Computed values

* C22H28Cd3N2O14P2 in P-1, no. 2: r²SCAN+rVV10 unit cell volume 630.5 Å³, number of atoms in the cell 71, volume per atom 8.880 Å³
* YPtZn in P-62m, no. 189: r²SCAN unit cell volume 175.4 Å³, number of atoms in the cell 9
* Ti3TaSi8 in Cm, no. 8: PBEsol unit cell volume (24 atoms) 339.5 Å³
* Bi2CuMnS5 in Cmc21, no. 36: r²SCAN volume of the conventional unit cell (36 atoms) 793.8 Å³, volume per atom 22.05 Å³
* La2ScAs2 in P4/mbm, no. 127: r²SCAN+rVV10 unit cell volume (Z = 2) 257.9 Å³
* MgWO4 in I41/amd: PBEsol volume of the unit cell 304.5 Å³, number of atoms in the cell 24
* LiYbS2 (lithium ytterbium sulfide) in R-3m, no. 166: r²SCAN unit cell volume (hexagonal axes) 236.0 Å³, number of atoms in the cell 12, volume per atom 19.67 Å³
* layered LiCoO2 in R-3m: r²SCAN cell volume (hexagonal axes, Z = 3) 95.30 Å³
* NbAl in Cm, no. 8: PBEsol unit-cell volume 197.6 Å³, number of atoms in the cell 12, volume per atom 16.47 Å³
* SbN (antimony nitride) in Pmn21, no. 31: r²SCAN+rVV10 unit cell volume 75.28 Å³, number of atoms in the cell 4
* ScGaN2 in Fd-3m, no. 227: PET-OMAD-S (machine-learned potential) unit cell volume 658.6 Å³, number of formula units Z 16
* Ba3GaN3 in P63/m, no. 176: r²SCAN+rVV10 cell volume V (14 atoms) 314.0 Å³, volume per atom 22.43 Å³
* cubic SrVO3 in Pm-3m, no. 221: PBEsol unit-cell volume (Z = 1) 55.57 Å³
* fluorite-type PtSn2: SCAN conventional cell volume (12 atoms) 262.8 Å³, volume per atom 21.90 Å³
* K4Na4SiGe3As8 in C2: PBE volume of the unit cell 1157 Å³, number of atoms in the cell 40
* B7NAs6 in R3, no. 146: r²SCAN+D3(BJ)-ATM conventional cell volume (hexagonal axes) 513.8 Å³, number of formula units Z 3
* Ac2MgZrO6 in P21/c: r²SCAN unit cell volume 276.8 Å³, number of atoms in the cell 20
* LaIr5Al2 in I4/mmm: PET-OMat-S (machine-learned potential) unit-cell volume 254.9 Å³, number of formula units Z 2
* GdTeCl in Pmmn, no. 59: r²SCAN conventional cell volume 211.7 Å³, number of atoms in the cell 6
* Ti3TaGe2 in P-3m1, no. 164: optPBE-vdW unit-cell volume 96.89 Å³, number of formula units Z 1
* Pb3HfZrTiO9 in P3m1, no. 156: r²SCAN volume of the conventional unit cell (Z = 1) 206.3 Å³, volume per atom 13.75 Å³
* Au2CoSn in P4/mmm, no. 123: r²SCAN volume of the unit cell 71.57 Å³, number of atoms in the cell 4
* HgMn3O7 in R-3, no. 148: r²SCAN+U unit cell volume (hexagonal axes, 66 atoms) 805.9 Å³, volume per atom 12.21 Å³
* SnGeCSi5 in Cm, no. 8: GFN1-xTB (tight binding) unit-cell volume 319.2 Å³, number of formula units Z 2